Simulation summary

Sc₆In₅Al (Cmmm) / r²SCAN / mass density 5.53 g cm⁻³
Ti₄VGe₃ (110) (I4/mcm) / r²SCAN / surface energy per unit area 2.05 J/m²